Computed values

Calculations on Li6 O6 Te1 (R-3, rhombohedral) with DFT (r2SCAN) yield a static relative permittivity of 11.
Calculations on the (11-20) surface of Ga2 Mg3 S6 (R3, rhombohedral) (terminated by MgS2 over 2 Mg, from the bulk band edges) with hybrid DFT (HSE06) yield a surface electron affinity χ of 3.4 eV.
Calculations on a P vacancy (VP) in Ba2 P2 Se6 (P2_1/c, monoclinic) (growth conditions giving the lowest defect formation energy) with r2SCAN+rVV10 with HSE06 band edges yield an E_form at the VBM (q = +3) of 0.19 eV, an E_form at the VBM (q = +2) of 0.29 eV, an E_form at the VBM (q = +1) of -0.08 eV, an E_form at the VBM (q = 0) of 1.78 eV and an E_form at the VBM (q = -1) of 3.36 eV.
Calculations on Y3Pd2Zn9 (Immm) with DFT (r2SCAN) yield a shear elastic modulus of 40.0 GPa, a Young's modulus of 105 GPa, a Poisson's ratio of 0.32, a volumetric mass density of 7.27 g/cm³, a B of 94.7 GPa and an A^U of 0.22.
Calculations on Sr3B2S6 (C2/c) with DFT (r2SCAN) (remark: without LO-TO splitting) yield a maximum zone-center phonon frequency (no LO-TO splitting) of 877 cm⁻¹.
Calculations on As2 Na2 O1 Ti2 (I4/mmm, tetragonal) with DFT (r2SCAN) yield a hull distance of 0.0 meV per atom, a crystal binding energy relative to isolated atoms of 4.31 eV per atom and a volumetric mass density of 4.06 g/cm³.
Calculations on KGdThTe6 (Imm2) with DFT (r2SCAN) yield a site magnetic moment (max.) of 7.06 Bohr magnetons, a saturation magnetization of 0.00 T and an energy gain of the FM state over the most stable alternative spin configuration of -1 meV per magnetic atom.
With r2SCAN+rVV10 shifted to the HSE06 gap, we obtain for As2 In2 Sr1 (P2/m, monoclinic) a refractive index n for 589 nm light polarised nearly normal to the b–c plane of 4.06, an index of refraction for b-polarized light (589 nm) of 4.10 and a 589 nm refractive index for polarization 8° off the c-axis of 4.33.
Calculations on LaMg2CrN4 (Pmn21) with hybrid DFT (HSE06) yield a computed VBM–CBM gap of 1.7 eV.
With rev-vdW-DF2, we obtain for Ba1 La1 O6 Ru1 Sr1 (R3, rhombohedral) (under uniaxial strain of +3% in the [11-20] direction) (remark: not the ground state) a total magnetic moment per atom of 0.3 μB per atom.
Calculations on Ag2 As1 Cl6 Na1 (R3, rhombohedral) with r2SCAN+rVV10 yield an EFG V_zz (Na) of 0.125 ×10²¹ V/m², a quadrupole asymmetry parameter for sodium of 0.00, an unsigned quadrupole coupling constant (QCC) of Na of 0.315 MHz, a highest Na NQR frequency of 0.157 MHz, an EFG V_zz (As) of -0.53 ×10²¹ V/m² and a quadrupole asymmetry parameter for arsenic of 0.00.
Calculations on La2NiPtSi4 (Amm2) with DFT (r2SCAN) yield a spectral width of the hyperbolic regime of 0.00 eV and a mean interband ε″ (800–2500 nm) of 35.